Computed values

Crystal & Symmetry & Theory & Result \\
\hline
Cd$_{7}$ZnTe$_{8}$ & P3m1 & PET-MAD-S 1.6 (machine-learned potential) & unit cell volume (16 atoms) 549.9 Å³ \\
Pb(AsF$_{6}$)F$_{3}$ & C2/c & optB86b-vdW & unit cell volume 617.3 Å³; number of formula units Z 4; volume per atom 14.03 Å³ \\
Pb$_{3}$MgBr$_{8}$ & R-3m & r²SCAN+rVV10 & unit cell volume (hexagonal axes, 36 atoms) 1205 Å³; volume per atom 33.46 Å³ \\
Gd$_{2}$YMg$_{3}$AgAu$_{2}$ & Amm2 & r2SCAN meta-GGA & unit cell volume (Z = 2) 417.2 Å³; volume per atom 23.18 Å³ \\
BST50 & P4/mmm & DFT (PBE) & unit cell volume 126.8 Å³; number of atoms in the cell 10 \\
CsCu4S3 & P4/mmm & PET-OMat-S (machine-learned potential) & unit cell volume 152.7 Å³; number of atoms in the cell 8 \\
Cd$_{2}$ScBiO$_{6}$ & R3 & DFT (PBEsol) & unit cell volume (hexagonal axes, Z = 3) 386.4 Å³ \\
stannite Cu2CdGeSe4 & I-42m & WC & unit cell volume (Z = 2) 364.0 Å³; volume per atom 22.75 Å³ \\
CsBaYF$_{6}$ & R3 & HSE06 hybrid DFT & unit cell volume (hexagonal axes) 767.3 Å³; number of atoms in the cell 27 \\
Ni3ZnC & Pm-3m & DFT-LDA & unit cell volume 50.18 Å³; number of formula units Z 1 \\
Ga$_{3}$PBi$_{2}$ & P4/mmm & PET-OMAD-S (machine-learned potential) & unit cell volume 131.4 Å³; number of formula units Z 1 \\
MgMo$_{2}$Si$_{4}$ & I4/mmm & r2SCAN meta-GGA & unit cell volume (14 atoms) 202.0 Å³ \\